{"formula": "Ti₄RuAlN₂ (titanium ruthenium aluminum nitride)", "sg": "P6̄m2, #187", "xc": "r2SCAN", "unit-cell volume (Z = 1) [Å³]": 100.8}
{"formula": "SmCuTh₂N₄ (samarium copper thorium nitride)", "sg": "P3̄m1, #164", "xc": "r2SCAN", "unit-cell volume [Å³]": 138.8, "number of formula units Z": 1}
{"formula": "ordered Ta₀.₅Nb₀.₅C", "sg": "P6̄m2, #187", "xc": "PW91", "unit-cell volume [Å³]": 46.52, "number of atoms in the cell": 4}
{"formula": "Cd-Cu compound Cd₅Cu", "sg": "P4/mmm, #123", "xc": "r2SCAN", "unit-cell volume [Å³]": 117.8, "number of formula units Z": 1}
{"formula": "PNO2F6", "sg": "C2/m", "xc": "optB88-vdW", "unit-cell volume [Å³]": 215.0, "number of atoms in the cell": 20, "volume per atom [Å³]": 10.75}
{"formula": "platinum silicide (PtSi)", "sg": "P2₁3, #198", "xc": "PW91", "unit-cell volume [Å³]": 122.9, "number of atoms in the cell": 8, "volume per atom [Å³]": 15.37}
{"formula": "TlLiIrCl6", "sg": "P312", "xc": "r2SCAN", "unit-cell volume [Å³]": 223.5, "number of formula units Z": 1}
{"formula": "Li₂HgSnSe₄ (lithium mercury tin selenide)", "sg": "Pc, #7", "xc": "r2SCAN+rVV10", "unit-cell volume [Å³]": 416.5, "number of atoms in the cell": 16}
{"formula": "SnPb₃SSe₃", "sg": "Pmm2, #25", "xc": "PET-OMat-S (machine-learned potential)", "unit-cell volume (8 atoms) [Å³]": 232.6}
{"formula": "B2 IrAl", "sg": "Pm3̄m, #221", "xc": "PBEsol", "unit-cell volume (2 atoms) [Å³]": 26.75, "volume per atom [Å³]": 13.38}
{"formula": "La-Rh-Zn compound LaRh₂Zn₃", "sg": "P6/mmm, #191", "xc": "PET-MAD-S 1.6 (machine-learned potential)", "unit-cell volume (Z = 1) [Å³]": 104.1, "volume per atom [Å³]": 17.35}
{"formula": "SiGe", "sg": "Imm2, #44", "xc": "PBE", "unit-cell volume [Å³]": 265.1, "number of formula units Z": 6}
{"formula": "Ga₆Al₂PNAs₆", "sg": "Amm2, #38", "xc": "GFN1-xTB (tight binding)", "unit-cell volume (32 atoms) [Å³]": 690.6}
{"formula": "KTlI₂ (potassium thallium iodide)", "sg": "R3̄m, #166", "xc": "HSE06", "unit-cell volume (hexagonal axes, Z = 3) [Å³]": 545.3}
{"formula": "MgAlInPbO6", "sg": "R3", "xc": "HSE06", "unit-cell volume (hexagonal axes) [Å³]": 338.4, "number of formula units Z": 3}
{"formula": "TiIrNiZn", "sg": "I-4m2", "xc": "SevenNet-l3i5 (machine-learned potential)", "unit-cell volume [Å³]": 109.5, "number of formula units Z": 2}
{"formula": "Ti₅AgSb₃ (titanium silver antimonide)", "sg": "P6₃/mcm, #193", "xc": "r2SCAN", "unit-cell volume [Å³]": 329.6, "number of formula units Z": 2, "volume per atom [Å³]": 18.31}
{"formula": "Ta2Te2O9", "sg": "Pbcn", "xc": "r2SCAN", "unit-cell volume (Z = 4) [Å³]": 694.7}
{"formula": "Ta₂Pd₉Te (tantalum palladium telluride)", "sg": "P4/mmm, #123", "xc": "r2SCAN", "unit-cell volume (Z = 1) [Å³]": 191.4}
{"formula": "LaSc2Ga3", "sg": "P4/mmm", "xc": "PET-OMAD-S (machine-learned potential)", "unit-cell volume [Å³]": 121.8, "number of formula units Z": 1}
{"formula": "TlLaCu₂Cl₆ (thallium lanthanum copper chloride)", "sg": "R3̄, #148", "xc": "PET-MAD-S 1.6 (machine-learned potential)", "unit-cell volume (hexagonal axes) [Å³]": 920.0, "number of formula units Z": 3, "volume per atom [Å³]": 30.67}
{"formula": "HfAu", "sg": "P4/nmm", "xc": "optB86b-vdW", "unit-cell volume [Å³]": 76.48, "number of atoms in the cell": 4}
{"formula": "Ag₂MgGeTe₄", "sg": "I4̄, #82", "xc": "r2SCAN+rVV10", "unit-cell volume (Z = 2) [Å³]": 502.4}
{"formula": "MgLa₂ZrO₆ (magnesium lanthanum zirconium oxide)", "sg": "R3̄, #148", "xc": "B3LYP", "unit-cell volume (hexagonal axes) [Å³]": 405.2, "number of atoms in the cell": 30}
{"formula": "Zr-Ta-Au compound Zr₂Ta₂Au", "sg": "I4/mmm, #139", "xc": "r2SCAN+D3(BJ)-ATM", "unit-cell volume (10 atoms) [Å³]": 194.5}
{"formula": "Ta5Si3N", "sg": "P63/mcm", "xc": "PBEsol", "unit-cell volume (18 atoms) [Å³]": 254.7}
{"formula": "NaBaP (sodium barium phosphide)", "sg": "P6̄2m, #189", "xc": "PBEsol", "unit-cell volume (Z = 3) [Å³]": 247.4}
{"formula": "InGa₂Al₂As₅ (indium gallium aluminum arsenide)", "sg": "I4̄m2, #119", "xc": "HSE06", "unit-cell volume [Å³]": 479.7, "number of atoms in the cell": 20}
{"formula": "ZrTiWSi₂ (zirconium titanium tungsten silicide)", "sg": "Cmmm, #65", "xc": "PET-OMAD-S (machine-learned potential)", "unit-cell volume [Å³]": 311.2, "number of atoms in the cell": 20, "volume per atom [Å³]": 15.56}
{"formula": "Cu₂ZnSiS₂Te₂", "sg": "Fmm2, #42", "xc": "PET-MAD-S 1.6 (machine-learned potential)", "unit-cell volume (Z = 4) [Å³]": 704.9, "volume per atom [Å³]": 22.03}
{"formula": "ordered Co₂Si₀.₅Ge₀.₅", "sg": "Pmn2₁, #31", "xc": "r2SCAN+rVV10", "unit-cell volume [Å³]": 129.7, "number of atoms in the cell": 12}
{"formula": "Zr₂As₂S", "sg": "P3̄m1, #164", "xc": "r2SCAN+rVV10", "unit-cell volume (5 atoms) [Å³]": 116.6}